Computed values

formula & space group & method & unit-cell volume [Å³] & number of atoms in the cell \\
\hline
GeSi7 & P-43m & LDA & 160.3 & 8 \\